Simulation summary

compound	symmetry	case	theory	result
AgMg2InS4	I-42m	Co substitutional on Mg (CoMg)	r2SCAN with HSE06 band edges	zero phonon line (electron capture at charge +1) 2.45 eV; relaxation energy (electron capture at charge +1) 0.24 eV; mean phonon energy (electron capture at charge +1) 37 meV; lower bound on the Huang Rhys factor (electron capture at charge +1) 6.4; classical barrier to nonradiative capture (electron capture at charge +1) 5.15 eV; emission peak if radiative (electron capture at charge +1) 2.21 eV
SrCaTi2Pd4Sb4	I-4	(100) face	DFT-r2SCAN	work function 3.3 eV
AuPSe4	P-1	-	DFT-HSE06	theoretical band gap 1.6 eV
Sc3Rh2Si4	Pnma	-	DFT-r2SCAN	plasma frequency 1.98 eV; rms Fermi velocity 2.41 ×10⁵ m/s; resistivity times mean free path 34.0 ×10⁻¹⁶ Ω m²; lowest plasma frequency 1.33 eV; highest plasma frequency 2.79 eV; resistivity times mean free path along best axis 19.2 ×10⁻¹⁶ Ω m²